{"formula": "amorphous Al₂₉Zr₆.₉Si₂.₃O₆₁.₈", "xc": "r2SCAN+rVV10", "remark": "a learned potential made the glass; this method failed its lab check; its conductivities tend to be low", "Allen–Feldman κ at 100 K [W/m-K]": 0.501, "Allen–Feldman κ at 150 K [W/m-K]": 0.776, "Allen–Feldman κ at 200 K [W/m-K]": 0.987, "Allen–Feldman κ at 250 K [W/m-K]": 1.14, "Allen–Feldman κ at 400 K [W/m-K]": 1.41, "Allen–Feldman κ at 500 K [W/m-K]": 1.49}
{"formula": "amorphous Zr₂₃.₁Ba₆.₈Ti₅.₇O₆₄.₄", "xc": "r2SCAN+rVV10", "remark": "a learned potential made the glass; this method failed its lab check; its conductivities tend to be low", "Allen–Feldman κ at 100 K [W/m-K]": 0.411, "Allen–Feldman κ at 150 K [W/m-K]": 0.571, "Allen–Feldman κ at 200 K [W/m-K]": 0.686, "Allen–Feldman κ at 250 K [W/m-K]": 0.767, "Allen–Feldman κ at 400 K [W/m-K]": 0.893, "Allen–Feldman κ at 500 K [W/m-K]": 0.931}
{"formula": "amorphous Ga39Zn39In22 oxide", "xc": "r2SCAN+rVV10", "remark": "a learned potential made the glass; this method failed its lab check; its conductivities tend to be low", "Allen–Feldman κ at 600 K [W/m-K]": 0.866}
{"formula": "amorphous Ti₂₅.₅Bi₉.₄O₆₅.₁", "xc": "r2SCAN+rVV10", "remark": "a learned potential made the glass; this method failed its lab check; its conductivities tend to be low", "Allen–Feldman κ at 600 K [W/m-K]": 1.08}
{"formula": "amorphous Si₁₃.₃Nb₁₀.₁Ge₈.₂O₆₈.₄", "xc": "r2SCAN+rVV10", "remark": "a learned potential made the glass; the cells have voids; this method failed its lab check; its conductivities tend to be low", "Allen–Feldman κ at 600 K [W/m-K]": 0.760}
{"formula": "amorphous Al₃₀.₄Si₁₁.₈O₃₄.₆N₂₃.₁", "xc": "r2SCAN+rVV10", "remark": "a learned potential made the glass; this method failed its lab check; its conductivities tend to be low", "Allen–Feldman κ at 100 K [W/m-K]": 0.535, "Allen–Feldman κ at 150 K [W/m-K]": 0.856, "Allen–Feldman κ at 200 K [W/m-K]": 1.10, "Allen–Feldman κ at 250 K [W/m-K]": 1.28, "Allen–Feldman κ at 400 K [W/m-K]": 1.59, "Allen–Feldman κ at 500 K [W/m-K]": 1.69}
{"formula": "amorphous GeSeS (atomic ratio Ge:Se:S = 29:46:25)", "xc": "r2SCAN+rVV10", "remark": "a learned potential made the glass; this method failed its lab check; its conductivities tend to be low", "Allen–Feldman κ at 100 K [W/m-K]": 0.126, "Allen–Feldman κ at 150 K [W/m-K]": 0.135, "Allen–Feldman κ at 200 K [W/m-K]": 0.140, "Allen–Feldman κ at 250 K [W/m-K]": 0.142, "Allen–Feldman κ at 400 K [W/m-K]": 0.145, "Allen–Feldman κ at 500 K [W/m-K]": 0.146}
{"formula": "amorphous SiC₀.₄₃₅N₀.₇₃₉ (2.993 g/cc)", "xc": "r2SCAN+rVV10", "remark": "a learned potential made the glass; this method failed its lab check; its conductivities tend to be low", "Allen–Feldman κ at 100 K [W/m-K]": 0.545, "Allen–Feldman κ at 150 K [W/m-K]": 0.895, "Allen–Feldman κ at 200 K [W/m-K]": 1.16, "Allen–Feldman κ at 250 K [W/m-K]": 1.35, "Allen–Feldman κ at 400 K [W/m-K]": 1.68, "Allen–Feldman κ at 500 K [W/m-K]": 1.79}